| formula | symmetry | theory | volume of the conventional unit cell (hexagonal axes, Z = 3) [Å³] |
|---|---|---|---|
| rhombohedral titanium dibromide | R3m, no. 160 | rVV10 | 210.0 |